With r2SCAN+rVV10 shifted to the HSE06 gap, we obtain for triclinic C22H30N4O2 in P-1 a refractive index at 38° from [001] at a wavelength of 589 nm of 1.57, a principal refractive index at 589 nm (3° from a) of 1.82 and a refractive index at 589 nm in a direction 25° from the b axis of 3.54.